Calculated properties

We ran r2SCAN+rVV10 on GeSb2Te4(0001) covered by Pd3B(010) (remark: this method failed a lab check: work of separation) and found that its W_sep is 1.49 J m-2. We ran r2SCAN+rVV10 on cubic GaN(110) covered by TaSi2(10-11) (remark: this method failed a lab check: work of separation) and found that its W_sep is 2.54 J m-2. When Pd(111) bonded to GaPO4(01−12) (berlinite structure) is calculated with r2SCAN+rVV10 (remark: this method failed a lab check: a work of adhesion's change between two substrates), the W_sep is 0.960 J m-2, the min(W_sep, 2γ_metal) is 0.961 J m-2 and the wetting angle is 119 degrees. We ran r2SCAN+rVV10 on P6/mmm YCo5(0001) on Fm-3m Au(111) and found that its W_sep is 3.67 J m-2, its minimum distance across the interface d_min is 2.65 Å and its ΔΦ (film relative to the substrate) is -0.955 eV. We ran r2SCAN+rVV10 on Pd(001) bonded to WC-terminated W2C(110) (ζ-Fe2N structure) and found that its W_sep is 4.18 J m-2, its min(W_sep, 2γ_metal) is 4.18 J m-2, its wetting angle is 5.83 degrees and its interfacial separation is 1.57 Å. When In(101) on TaN-ended Ta2N(11−21) (ε-Fe2N structure) is calculated with r2SCAN+rVV10, the W_sep is 2.32 J m-2, the min(W_sep, 2γ_metal) is 1.03 J m-2, the wetting angle is 0 degrees and the interfacial separation is 2.29 Å. We ran r2SCAN+rVV10 on Sn(100) bonded to TaN(10−11) (ε-TaN structure) and found that its W_sep is 1.78 J m-2, its min(W_sep, 2γ_metal) is 1.19 J m-2, its wetting angle is 0 degrees and its interfacial separation is 1.94 Å. We ran r2SCAN+rVV10 on Pm-3m ZrIr3(100) on I-4 Ni3P(110) and found that its W_sep is 3.96 J m-2, its minimum distance across the interface d_min is 2.30 Å and its ΔΦ (film relative to the substrate) is -0.18 eV. When LaP(100) covered by Au(100) is calculated with r2SCAN+rVV10 (remark: this method failed a lab check: work of separation), the W_sep is 1.76 J m-2. We ran r2SCAN+rVV10 on BeO(10-10) covered by ScGe2(010) (remark: this method failed a lab check: work of separation) and found that its W_sep is 0.833 J m-2. When SrZn2As2(0001) covered by Bi2Te3(0001) is calculated with r2SCAN+rVV10, the W_sep is 0.46 J m-2 and the minimum distance across the interface d_min is 2.87 Å. We ran r2SCAN+rVV10 on CuInS2(101) covered by Ge3N4(10-10) and found that its W_sep is 1.13 J m-2, its minimum distance across the interface d_min is 2.06 Å and its interface dipole potential is -1.24 eV. When SnO2(101) covered by rhombohedral MoS2(0001) is calculated with r2SCAN+rVV10, the W_sep is 0.449 J m-2, the minimum distance across the interface d_min is 2.86 Å and the interface dipole potential is -0.562 eV. We ran r2SCAN+rVV10 on SrAu2O4(110) covered by SiGe(110) and found that its W_sep is 2.92 J m-2, its minimum distance across the interface d_min is 1.59 Å and its interface dipole potential is 0.467 eV. When LaSb(100) covered by Pt(100), lattice match 2 is calculated with r2SCAN+rVV10, the W_sep is 3.06 J m-2, the minimum distance across the interface d_min is 2.61 Å and the ΔΦ (film relative to the substrate) is 1.85 eV. When cubic ZrO2(110) covered by VN(100) is calculated with r2SCAN+rVV10 (remark: this method failed a lab check: work of separation), the W_sep is 1.36 J m-2. We ran r2SCAN+rVV10 on Sc2Te3(001) covered by InSe(0001) (P63/mmc) and found that its W_sep is 0.23 J m-2, its minimum distance across the interface d_min is 3.20 Å and its interface dipole potential is -0.28 eV. When AlB2-type YSi2(10-11) covered by Sn(100), lattice match 3 is calculated with r2SCAN+rVV10, the W_sep is 1.13 J m-2, the minimum distance across the interface d_min is 2.70 Å and the ΔΦ (film relative to the substrate) is -0.0706 eV. We ran r2SCAN+rVV10 on Cu2MgSiSe4(010) covered by TiRu(110) (remark: this method failed a lab check: work of separation) and found that its W_sep is 1.99 J m-2. When P4/nmm BiOCl(001) on I-42d CuInS2(110) is calculated with r2SCAN+rVV10, the W_sep is 0.288 J m-2, the minimum distance across the interface d_min is 2.95 Å and the interface dipole potential is -0.350 eV. When ZrAl3(001) covered by LaRh(010) is calculated with r2SCAN+rVV10, the W_sep is 2.91 J m-2, the minimum distance across the interface d_min is 2.65 Å and the ΔΦ (film relative to the substrate) is -1.39 eV. We ran r2SCAN+rVV10 on orthorhombic SrZrO3(001) covered by HgCdTe2(100) [zincblende (110)] and found that its W_sep is 0.678 J m-2, its minimum distance across the interface d_min is 2.20 Å and its interface dipole potential is 0.520 eV. We ran r2SCAN+rVV10 on BaSnF6(01-12) covered by V3Si(100) (remark: this method failed a lab check: work of separation) and found that its W_sep is 2.22 J m-2. When YIr2(111) covered by Hf(0001) is calculated with r2SCAN+rVV10, the W_sep is 4.19 J m-2, the minimum distance across the interface d_min is 2.66 Å and the ΔΦ (film relative to the substrate) is 1.23 eV.